{"compound": "K2AuPuO6", "space_group": "I4/mmm", "method": "r²SCAN shifted to the HSE06 gap", "n_⊥c (λ = 589 nm)": 3.67, "refractive index n in the crystallographic c direction at λ = 589 nm": 2.15}
{"compound": "monoclinic (H3O)UVO6", "space_group": "P21/c, monoclinic", "method": "r²SCAN+rVV10 shifted to the HSE06 gap", "refractive index along the b axis at 589 nm": 2.00, "principal refractive index at 589 nm (axis nearly normal to the ab plane)": 2.02, "n (λ = 589 nm, E at 5° to a)": 2.08}
{"compound": "Rb2Ni2PtSe4", "space_group": "Fmmm", "method": "r²SCAN+rVV10 shifted to the HSE06 gap", "n (E ∥ a, λ = 589 nm)": 3.04, "refractive index along the b axis at 589 nm": 3.11, "refractive index n in the crystallographic c direction at λ = 589 nm": 3.63}
{"compound": "orthorhombic SrZnOS", "space_group": "Cmc21, orthorhombic", "method": "r²SCAN shifted to the HSE06 gap", "n (E ∥ a, λ = 589 nm)": 2.19, "refractive index along the b axis at 589 nm": 2.06, "refractive index n in the crystallographic c direction at λ = 589 nm": 2.04}